Simulation summary

HSE06 fit to orders run on Cu2Co3O5 (Pc, #7), transition: Néel finished: θ_CW (HSE06, fit to magnetic configurations) = -559 K
HSE06 fit to orders run on Sr4Ru2WO12 (R-3, #148), transition: Néel finished: θ_CW (HSE06, fit to magnetic configurations) = -133 K